First-principles data

ScAl$_{3}$O$_{6}$ (R3) | DFT (PBEsol) | unit cell volume (hexagonal axes) 277.3 Å³ | number of atoms in the cell 30
AgS (Cmce) | HSEsol | conventional cell volume (16 atoms) 334.7 Å³
Zr$_{3}$Si$_{3}$N$_{8}$ (R-3m) | HSE06 hybrid DFT | cell volume V (hexagonal axes, Z = 3) 453.4 Å³ | volume per atom 10.80 Å³
TaPtTl (F-43m) | PET-OMat-S (machine-learned potential) | cell volume V 252.6 Å³ | number of atoms in the cell 12
Zr$_{5}$Ru$_{6}$Zn (Immm) | r2SCAN meta-GGA | volume of the unit cell 399.4 Å³ | number of formula units Z 2
Sn$_{4}$PbS$_{2}$Se$_{3}$ (Imm2) | PET-OMat-S (machine-learned potential) | unit cell volume (Z = 2) 545.7 Å³
SSeTe4Zn6 (C2) | PET-MAD-S 1.6 (machine-learned potential) | unit cell volume 621.3 Å³ | number of formula units Z 2
In4Al3P5As2 (R3m) | r2SCAN meta-GGA | conventional cell volume (hexagonal axes, Z = 3) 1011 Å³